First-principles data

r2SCAN+rVV10 run on K2LiCaBr5 (space group Cmc21) finished: V/N = 30 Å3/atom
r2SCAN+rVV10 run on TcTlRbBr₆ (space group C2/c) finished: hole eff. mass (22° from bc-plane normal) = 7.2 mₑ, hole effective mass along [010] = 15 mₑ, hole mass 9° off [10−1] = 17 mₑ
r2SCAN with HSE06 band edges run on BiSrO₃ (space group P2₁/c), carbon substituting for oxygen, Wyckoff position 4e at (0.23, 0.69, 0.45), chemical potentials fixed by the host's decomposition products finished: formation energy E_f of the defect with charge +2 for a Fermi level at the top of the valence band = 6.50 eV
r2SCAN+U run on Ni₂ZnSrF₈ (space group Cmmm) finished: CBM effective mass = 41.00 mₑ
r2SCAN+rVV10 shifted to the HSE06 gap run on AlSiSe (space group R-3m) finished: long-wavelength limit of the optical refractive index n_∞ = 2.73, ion-clamped dielectric constant = 7.45, index of refraction at 589 nm = 2.98, Δn(λ → ∞) = 0.096, optical birefringence at 589 nm = 0.078, direct-transition absorption onset at α = 1 × 10⁴ cm⁻¹ = 2.66 eV
r2SCAN+rVV10 run on Pnma GeSe(001) on Fd-3m Si(110), fit 4 finished: work of interfacial separation = 1.10 J/m2, minimum distance across the interface d_min = 2.31 Å, interface dipole potential = -0.269 eV
the study of adsorption in HSE06+D4 (starting from r2SCAN's structures) run on chalcopyrite zinc germanium phosphide(1 1 0) surface (space group I-42d) finished: CO adsorption energy (HSE06+D4) = -0.42 eV
DFT (PBEsol) run on Al₄RhYGe₂ (space group R-3m) finished: E_form = -0.6 eV atom⁻¹
DFT (PBEsol) run on BiMg₂Na₃O₆ (space group C2/m) finished: V/N = 12 Å3/atom
DFT (LDA) run on Sn₉Si (space group R3m) finished: E_form = 0.1 eV atom⁻¹
r2SCAN+rVV10 run on NpY₂Na₃Se₆ (space group C2/m) finished: absolute value of the spin moment μ_S at the Np site (SOC included) = 3.56 μB
DFT (r2SCAN) run on ZnCa₅O₆ (space group P4/mmm) finished: E_form = -2.9 eV atom⁻¹
r2SCAN shifted to the HSE06 gap run on yttrium fluoroselenide (YSeF) (space group P4/nmm) finished: refractive index at 589 nm (E ⊥ c) = 2.79, index of refraction along c at a wavelength of 589 nm = 2.44
DFT (r2SCAN) run on Mn₂₃B₂C₄ (space group Imm2) finished: mean net atomic charge of Mn from Bader analysis = 0.36 e, mean net atomic charge of B from Bader analysis = -1.13 e, mean net atomic charge of C from Bader analysis = -1.53 e
SOGGA run on Hf2TiSnTe5S3 (space group Pm) (remark: doubtful: it includes the strain energy of another functional's geometry) finished: E_form = -0.8 eV atom⁻¹
DFT (r2SCAN) run on ScCr6Si6 (space group P6/mmm) (remark: metallic, and in good metals electrons carry most of the heat) finished: bulk/shear modulus ratio = 1.50, v_l = 8.59 km/s, shear wave velocity = 5.10 km/s, average speed of sound = 5.65 km/s, T_D = 719 K, amorphous limit of the lattice thermal conductivity = 1.9 W/m-K
r2SCAN+rVV10 run on YInHfTe5 (space group P21/c) finished: magnetic moment per atom = 0.0 μ_B/atom
MS0 run on AlPtIrMn (space group F-43m) finished: magnetic moment per atom = 1.1 μ_B/atom
DFT (r2SCAN) run on Ag₄BaLi₈ (space group I4/mmm) finished: Ba 5p orbital occupancy per atom = 6.0, Ba 5p-band center vs. E_F (occupied states) = -14.44 eV, Ag 4d orbital occupancy per atom = 9.9, Ag 4d-band center vs. E_F (occupied states) = -4.91 eV
DFT (r2SCAN) run on Hf₃GeO₈ (space group I-42m) finished: bulk modulus B_0 = 229 GPa
DFT (r2SCAN) run on Co₃HoB₂ (space group P6/mmm) finished: real part of the dielectric function at 633 nm = -1.2, absorptive part ε_2 of the complex permittivity for 633 nm light = 21
DFT (r2SCAN) run on Mg2Rh3In (space group Cmmm) finished: E_form = -0.5 eV atom⁻¹
HSE06+SOC run on SnY₂Te₄ (space group C2/m), mobile holes (h⁺) finished: peak τ-scaled power factor σS²/τ at 300 K under the constraint abs(S) ≥ 100 μV K⁻¹ = 3.4 ×10¹⁰ W/(m K² s)
r2SCAN+rVV10 run on Y₂TlCsS₄ (space group P-6m2) finished: average on-site force constant of Cs = 42 N/m, average on-site force constant of Tl = 27 N/m, average on-site force constant of Y = 133 N/m, average on-site force constant of S = 92 N/m